Simulation summary

With r2SCAN+U, we obtain for YFeW2O8 (P-1) a Cv (T = 50 K) of 38 J/(mol K), a Cv (T = 100 K) of 98 J/(mol K), a Cv (T = 200 K) of 181 J/(mol K), a Cv (T = 298 K) of 227 J/(mol K), a Cv (T = 600 K) of 276 J/(mol K) and a Cv (T = 1000 K) of 290 J/(mol K).